Formula  Space group  Case  Theory  Remark  Result  experiment
MgIrPtAl  F-43m  -  r²SCAN  -  reflectance (450 nm) 51 %; reflectance (550 nm) 56 %; reflectance (633 nm) 58 %; reflectance (650 nm) 59 %  -
zirconium palladium nitride (Zr$_2$PdN)  #63  -  r²SCAN  -  mean Bader basin volume (Zr) 13.9 Å³; mean Bader basin volume (Pd) 21.6 Å³; mean Bader basin volume (N) 12.3 Å³  -
Heusler YCu$_2$In (110)  -  thickness t = 4.6 Å  DFT-LDA  -  calculated band gap 0.00 eV  -
Ba4BiAsO  I4mm  holes  HSE06 with spin–orbit coupling  -  Seebeck coefficient at 600 K (doping 1e+18 per cm³) 459 μV/K; Seebeck coefficient at 600 K (doping 1e+19 per cm³) 267 μV/K; Seebeck coefficient at 600 K (doping 1e+20 per cm³) 107 μV/K; Seebeck coefficient at 600 K (doping 1e+21 per cm³) 38 μV/K  -
strontium silver selenide (SrAg$_2$Se$_2$)  #164  -  r2SCAN+rVV10  -  calculated least direct gap 0.98 eV  -
Cd$_2$TeSe  #115  -  r2SCAN with spin–orbit coupling  The undoped crystal's own electrons and holes change the coefficient by 10 μV/K or more up to 10¹⁸ per cm³ at 900 K, and the second set's often at heavier doping and lower temperature too. Those values hang on the gap, and on giving electrons and holes the same relaxation time. r2SCAN usually makes a gap too narrow. HSE06 gives these bands a gap of 1.11 eV  undoped Seebeck coefficient (a, 600 K) -465 μV/K; undoped Seebeck coefficient (a, 900 K) -308 μV/K; undoped Seebeck coefficient (c, 600 K) -505 μV/K; undoped Seebeck coefficient (c, 900 K) -338 μV/K  -
Mg$_2$Al$_4$Si$_5$O$_{18}$ (111)  #66  top layer half a layer of O, then O and Mg, from the bulk band edges  r²SCAN  -  surface electron affinity 2.35 eV  -
MnCu2Au2  C2/m  -  r²SCAN  metallic, and in good metals electrons carry most of the heat  bulk over shear modulus 3.48; longitudinal sound speed 3.88 km/s; transverse sound speed 1.77 km/s; mean sound speed 1.99 km/s; Debye temperature 243 K; minimum lattice thermal conductivity 0.69 W/(m K)  -
Al  P6/mmm  -  r²SCAN  -  density 2.720 g/cm³; mean distance to the nearest neighbour 2.670 Å; lattice constant a 4.551 Å; lattice constant c 2.755 Å; mean distance from the Al site to its first shell of neighbours 2.829 Å  Al (phase not stated): density 2.7 g/cm³ (293 K, cubic)
TlTeS$_3$  #12  -  HSE  -  calculated least direct gap 1.38 eV; calculated band gap with spin-orbit coupling 0.83 eV; calculated least direct gap with spin-orbit coupling 1.25 eV  -
sodium silver antimonide (Na$_2$AgSb)  #63  -  HSE06 with spin–orbit coupling  -  undoped Seebeck coefficient (a, 600 K) 147 μV/K; undoped Seebeck coefficient (a, 900 K) -91 μV/K; undoped Seebeck coefficient (b, 600 K) -724 μV/K; undoped Seebeck coefficient (b, 900 K) -363 μV/K; undoped Seebeck coefficient (c, 600 K) -149 μV/K; undoped Seebeck coefficient (c, 900 K) -188 μV/K  -
Ba2Pt3Zn6  P-62m  -  r²SCAN  -  reflectance (450 nm) 54 %; reflectance (550 nm) 56 %; reflectance (633 nm) 65 %; reflectance (650 nm) 65 %  -
GdAlO$_3$ perovskite (100)  #62  -  r²SCAN  -  surface energy 1.66 J/m²  -
NbIr  P4/mmm  -0.5% uniaxial strain along [100]  DFT-LDA  -  lowest optical phonon at the zone centre (negative if imaginary) 150.8 cm⁻¹  -
Ni(NO$_3$)$_2$ (101)  #88  -  r2SCAN+U  -  surface energy 0.13 J/m²  -
LiAg3O2  Ibam  -  r²SCAN  -  shear modulus 21.5 GPa; Young's modulus 59.1 GPa; Poisson ratio 0.38; density 7.18 g/cm³; hydrostatic bulk modulus 79.0 GPa; universal anisotropy index 1.3  density 7.04 g/cm³
TiTaWRu intermetallic  #99  (110) facet, thickness t = 17.7 Å  GGA-PBEsol  -  density of states within about 0.2 eV of the Fermi level 0.784 states/eV per atom  -
chromium tungsten oxide (Cr$_3$WO$_6$)  #148  -  r2SCAN+U  -  largest atomic moment 2.48 μB; magnetisation 0.00 T; lead of parallel spins over the best other order -85 meV per magnetic atom  -
yttrium silver selenide (YAgSe$_2$)  #113  (001) facet, top layer 2 Se, then Y, from the bulk band edges  r²SCAN  -  surface electron affinity 3.77 eV  -
NbRuPt  Cmcm  -  r²SCAN  -  unscreened plasma energy of free electrons 4.87 eV; least unscreened plasma energy over polarisations 3.93 eV; lowest plasmon 13.03 eV; sunlight absorbed by an opaque piece 36 %; daylight through a 10 nm film 13 %; width of hyperbolic range 0.00 eV  -
lutetium niobium oxide (Lu$_3$NbO$_7$)  #2  hole carriers  HSE06 with spin–orbit coupling  -  Seebeck coefficient at 600 K (doping 1e+18 per cm³) 746 μV/K; Seebeck coefficient at 600 K (doping 1e+19 per cm³) 548 μV/K; Seebeck coefficient at 600 K (doping 1e+20 per cm³) 351 μV/K; Seebeck coefficient at 600 K (doping 1e+21 per cm³) 164 μV/K  -
niobium platinum germanide (NbPtGe)  #62  -  r²SCAN  -  net moment 0.00 μB per atom  -
Li2MnTeO6  C2  neutral Te-on-Li antisite (6-fold site), 30-atom cell  mBEEF  -  net spin moment of the cell 10 μB; largest spin moment on one atom 3.639 μB  -
Ag$_2$CdSnSeS$_3$  #8  hole carriers  HSE06 with spin–orbit coupling  -  highest power factor over relaxation time (300 K) 14 ×10¹⁰ W/(m K² s); highest power factor over relaxation time (600 K) 39 ×10¹⁰ W/(m K² s); highest power factor over relaxation time (900 K) 61 ×10¹⁰ W/(m K² s)  -
tetragonal YC$_2$  #139  -  DFT-LDA  -  energy of formation -0.22 eV per atom  formation enthalpy -26 kcal/mol, or -0.376 eV/atom (298.15 K)
Y$_3$Ga$_2$Al$_3$ intermetallic  #63  -  r²SCAN  -  net moment 0.00 μB per atom  -
Li$_2$PdGa intermetallic  #216  -  HSE  -  density of states within about 0.2 eV of the Fermi level 0.306 states/eV per atom; mean Fermi velocity 10.33 10⁵ m/s  -
sinnerite (Cu$_6$As$_4$S$_9$)  -  interstitial hydrogen atom (H$_{\mathrm{i}}$), growth conditions most conducive to defect formation  r2SCAN with HSE06 band edges  -  formation energy with Fermi level in mid gap 1.34 eV  -
As$_2$Se$_2$S  #12  electron carriers  r2SCAN with spin–orbit coupling  The undoped crystal's own electrons and holes change the coefficient by 10 μV/K or more up to 10¹⁸ per cm³ at 900 K, and the second set's often at heavier doping and lower temperature too. Those values hang on the gap, and on giving electrons and holes the same relaxation time. r2SCAN usually makes a gap too narrow. HSE06 gives these bands a gap of 1.18 eV  highest power factor over relaxation time (with a coefficient of at least 100 microvolt per K, 300 K) 6.5 ×10¹⁰ W/(m K² s)  -
BaCu$_2$Ga intermetallic  #12  -  r2SCAN+SOC  -  calculated band gap 0.00 eV  -
monoclinic InSe  #12  -  PET-OMat-S+D3(BJ) (machine-learned potential)  doubtful: it relaxed to a cell whose proportions differ from the given one's by over 8%  energy relative to the R3m structure 0.06 meV/atom  -
strontium ruthenium carbide (Sr$_3$RuC$_4$)  #12  (010) facet, thickness t = 9.4 Å  HSE  -  density of states within about 0.2 eV of the Fermi level 0.293 states/eV per atom  -